{"formula": "AgAlTe2", "sg": "I-42d", "case": "V_Ag", "xc": "the study of a defect (r²SCAN, against HSE06's band edges)", "defect formation energy E_f (EF at midgap, most favorable chemical potentials) [eV]": -0.23}
{"formula": "Zr2Zn", "sg": "I4/mmm", "xc": "GGA-PBEsol", "elastic shear modulus [GPa]": 34, "modulus of elasticity [GPa]": 93}
{"formula": "Rb2Al2Si3O10", "sg": "Fdd2", "xc": "r²SCAN", "magnitude of e²qQ/h at the Al site [MHz]": 1.67, "highest zero-field quadrupole resonance frequency of the Al nuclei [MHz]": 0.455}
{"formula": "Ag3AmS3", "sg": "R-3", "xc": "r²SCAN", "mean atoms-in-molecules (AIM) basin volume for Ag [Å3]": 19.9, "mean atoms-in-molecules (AIM) basin volume for Am [Å3]": 19.9, "mean atoms-in-molecules (AIM) basin volume for S [Å3]": 24.5}
{"formula": "RbAuUSe3", "sg": "Cmcm", "xc": "r²SCAN+rVV10", "net magnetic moment μ [μB per atom]": 0.33}
{"formula": "GaSiSe", "sg": "R-3m", "case": "(0001) surface, ending in Se over Ga", "xc": "r²SCAN+rVV10", "Δz of surface Se (positive away from the slab center) [Å]": 0.00}
{"formula": "Pu4Cl5F4", "sg": "I4/m", "xc": "r²SCAN", "magnetization [T]": 1.05, "spin polarization at EF [%]": 100}
{"formula": "AlCu", "sg": "P6/mmm", "case": "uniaxially strained by +2.4% along [1-100]", "xc": "GGA-PBEsol", "lowest zone-center optical phonon frequency (negative if imaginary) [cm-1]": 75.94}
{"formula": "Hf2IrGa3", "sg": "R-3m", "xc": "r²SCAN+SOC", "density of electronic states g(E) within roughly 0.2 eV on either side of the Fermi level [states/eV per atom]": 0.458}
{"formula": "C19H19FeN", "sg": "P21", "xc": "r²SCAN+rVV10", "nitrogen electric field gradient (Vzz) [×10²¹ V/m²]": -8.45, "η of the EFG at N": 0.21, "magnitude of e²qQ/h at the N site [MHz]": 4.18, "highest zero-field quadrupole resonance frequency of the N nuclei [MHz]": 3.35, "iron electric field gradient (Vzz) [×10²¹ V/m²]": 11.1, "η of the EFG at Fe": 0.10}
{"formula": "Cs2AgAuCl6", "sg": "Fm-3m", "xc": "r²SCAN+rVV10", "density of states at the Fermi energy including spin-orbit interaction [per eV per atom]": 0.24}
{"formula": "ScNiGaN", "sg": "P4/nmm", "xc": "r²SCAN", "ΔHf [eV/atom]": -0.93}
{"formula": "Ni", "sg": "Fm-3m", "case": "(110) surface, ending in Ni over Ni", "xc": "r²SCAN", "average surface stress (fxx + fyy)/2 (positive in tension) [N/m]": 1.7}
{"formula": "La2PtPdP2", "sg": "P-6m2", "case": "+1% (0001) biaxial strain", "xc": "r²SCAN", "density of electronic states g(E) within roughly 0.2 eV on either side of the Fermi level [states/eV per atom]": 0.244, "strain-induced change in total energy [meV/atom]": 3.265, "average in-plane stress (σxx + σyy)/2 (tensile > 0) [GPa]": 2.406}
{"formula": "Zr2IrCo", "sg": "R-3m", "xc": "PBEsol+DMFT", "largest persistent d-electron local moment in the paramagnet [Bohr magnetons]": 0.750, "largest instantaneous d-electron local moment [Bohr magnetons]": 1.538, "QP mass enhancement": 1.776}
{"formula": "NdZnSbO", "sg": "P4/nmm", "xc": "HSE", "undoped conductivity σ along lattice vector a divided by scattering time τ at 600 K [×10¹⁸ per Ω m s]": 0.0058, "undoped conductivity σ along lattice vector a divided by scattering time τ at 900 K [×10¹⁸ per Ω m s]": 0.14, "σcc/τ at zero doping and T = 600 K [×10¹⁸ per Ω m s]": 0.00043, "σcc/τ at zero doping and T = 900 K [×10¹⁸ per Ω m s]": 0.0090}
{"formula": "Pb3MgSeTe3", "sg": "Amm2", "xc": "HSE", "remark": "without LO-TO splitting", "highest phonon wavenumber at q = 0 (without LO–TO splitting) [cm-1]": 197}
{"formula": "Cu2Sc2S3Te", "sg": "C2", "xc": "vdW-DF3-opt2", "volume per atom [Å^3/atom]": 19.4}
{"formula": "BaAgPuSe3", "sg": "Cmcm", "xc": "r²SCAN+rVV10", "ΔHf [eV/atom]": -1.70}
{"formula": "La12Ni6Zn", "sg": "Im-3", "xc": "r²SCAN", "dimensionless electron–phonon coupling (EPC) strength λ": 1.11, "partial λ of the lowest three phonon branches relative to λ_tot [%]": 22, "superconducting Tc [K]": 4.6, "anisotropic superconducting transition temperature [K]": 4.6, "McMillan Tc [K]": 4.7, "Allen–Dynes Tc [K]": 5.0}
{"formula": "Mn6CO2", "sg": "P-31m", "case": "at 10 GPa", "xc": "optB88-vdW", "net magnetic moment μ [μB per atom]": 1.35}
{"formula": "Ba4PdZn3", "sg": "Pmm2", "xc": "r²SCAN", "ε′(633 nm)": -6.7, "imaginary part of the relative permittivity at 633 nm": 9.8}
{"formula": "Mg0.75Ni0.25WO4", "sg": "P2/c", "case": "random substitutional alloy", "xc": "r²SCAN+U", "⟨dNN(Ni–O)⟩ [Å]": 2.07, "⟨dNN(Mg–O)⟩ [Å]": 2.09}
{"formula": "KZnSbTe3", "sg": "P2_1/m", "xc": "r²SCAN+rVV10", "E_hull [meV/atom]": 14, "cohesive energy per atom [eV/atom]": 2.72, "theoretical density [g/cm^3]": 4.96, "formation energy with SOC [eV/atom]": -0.562}